DFT results

r2SCAN+rVV10 predicts that Nb3TeBrCl6 (No. 156) has a cell volume (Z = 1) of 276.4 Å³ and a volume per atom of 25.13 Å³.

r²SCAN gives V2H (P-4m2) a cell volume of 29.07 Å³, a number of atoms in the cell of 3 and a volume per atom of 9.690 Å³.

r2SCAN+rVV10 gives Hf2Se (P63/mmc) a cell volume of 123.9 Å³ and a number of atoms in the cell of 6.

PBEsol gives the iridium platinum nickel silicide Ir2PtNiSi4 (No. 6) a cell volume of 111.2 Å³ and a number of formula units Z of 1.

r²SCAN predicts that the cesium rubidium silver sulfide CsRbAg2S6 (No. 5) has a cell volume of 561.0 Å³, a number of atoms in the cell of 20 and a volume per atom of 28.05 Å³.

HSE06 predicts that the La-Cr-Rh compound LaCrRh6 (No. 123) has a cell volume (Z = 1) of 120.4 Å³.

PET-OMAD-S (machine-learned potential) gives MgCdGe2P4 (No. 82) a cell volume of 352.1 Å³ and a number of formula units Z of 2.

r2SCAN+rVV10 gives tetragonal LaBiOS2 a cell volume (Z = 2) of 227.2 Å³.

PBEsol predicts that the Ag-Cu-Al compound Ag2CuAl3 (No. 164) has a cell volume (6 atoms) of 90.82 Å³.

r²SCAN gives the Ni-Cu compound NiCu4 (No. 139) a cell volume of 111.9 Å³, a number of atoms in the cell of 10 and a volume per atom of 11.19 Å³.

r²SCAN gives W3Mo (Fm-3m) a cell volume (16 atoms) of 253.4 Å³.

PBEsol predicts that Co6TiSiGe5 (No. 183) has a cell volume of 160.0 Å³ and a number of atoms in the cell of 13.

SevenNet-l3i5 (machine-learned potential) gives LaTaN2F2 (Cmc21) a cell volume of 361.3 Å³ and a number of atoms in the cell of 24.

r²SCAN predicts that SrHf2F10 (C2/c) has a cell volume of 759.7 Å³ and a number of atoms in the cell of 52.

r2SCAN+SOC gives Sc8AsP3Sb4 (No. 139) a cell volume (32 atoms) of 717.6 Å³.

PBEsol predicts that the scandium cobalt arsenide Sc2CoAs (No. 38) has a cell volume (Z = 2) of 134.8 Å³.